DFT results

Crystal & Symmetry & System & Theory & Remark & Result \\
\hline
GaCuPtNi & Pmmm & - & PBEsol+SOC & - & plasma energy 3.7 eV; root mean square Fermi speed 0.48 ×10⁶ m/s; states of both spins at Fermi level 0.28 per eV per atom; electron phonon coupling lambda 0.15; transport electron phonon coupling 0.16; phonon energy below which half of the transport coupling lies 14 meV \\
ZnSe(110) contacted by W & - & - & r2SCAN with HSE06 band edges & this method failed a lab check: a barrier's change between two contacts on one III–V crystal; this method failed a lab check: a barrier's change between two nitrides or other such compounds on Si or Ge & electron barrier 0.65 eV; hole barrier 1.64 eV \\
Fe4Ni3Pt & Pmma & - & r2SCAN meta-GGA & - & plasma frequency 5.43 eV; rms Fermi velocity 4.62 ×10⁵ m/s; resistivity times mean free path 10.0 ×10⁻¹⁶ Ω m²; lowest plasma frequency 5.17 eV; highest plasma frequency 5.82 eV; resistivity times mean free path along best axis 8.34 ×10⁻¹⁶ Ω m² \\
Ga2Mg3 & R-3c & - & r2SCAN meta-GGA & - & unscreened plasma energy of free electrons 6.83 eV; least unscreened plasma energy over polarisations 5.35 eV; lowest plasmon 12.51 eV; sunlight absorbed by an opaque piece 26 %; daylight through a 10 nm film 8 %; width of hyperbolic range 0.34 eV \\
AlZn3Ca2Ge4 & P-4m2 & - & r2SCAN meta-GGA & - & reflectance (450 nm) 56 %; reflectance (550 nm) 52 %; reflectance (633 nm) 50 %; reflectance (650 nm) 49 % \\
Mn2Zr4Ge5 & Ibam & - & r2SCAN meta-GGA & - & nearest neighbours (Mn–Ge) 2.54 Å; nearest neighbours (Zr–Ge) 2.65 Å; nearest neighbours (Ge–Ge) 2.70 Å \\
Au2YLa & Amm2 & - & r2SCAN meta-GGA & - & states at the Fermi level 0.63 per eV per atom \\
Sc3Na2RbS6 & Cm & - & HSE12 & doubtful & hole mass (harmonic mean over directions) 0.556 m_e \\
AlInTi6 & P-6m2 & - & r2SCAN meta-GGA & metallic, and in good metals electrons carry most of the heat & bulk over shear modulus 2.41; longitudinal sound speed 5.75 km/s; transverse sound speed 2.97 km/s; mean sound speed 3.33 km/s; Debye temperature 382 K; minimum lattice thermal conductivity 0.97 W/(m K) \\
c-Zr3N4 & I-43d & holes & HSE06+SOC & - & Seebeck coefficient at 900 K (doping 1e+18 per cm³) 695 μV/K; Seebeck coefficient at 900 K (doping 1e+19 per cm³) 497 μV/K; Seebeck coefficient at 900 K (doping 1e+20 per cm³) 304 μV/K; Seebeck coefficient at 900 K (doping 1e+21 per cm³) 133 μV/K \\
AlBNAs & R3m & -3% isotropic strain within the (11-20) plane & r2SCAN meta-GGA & - & energy relative to the unstrained cell 29.11 meV/atom; mean in-plane stress, positive in tension -12.91 GPa \\
(10-11) Cu2Pt2Co surface & R-3m & thickness t = 6.9 Å & DFT (PBEsol) & - & surface energy 2.13 J/m2 \\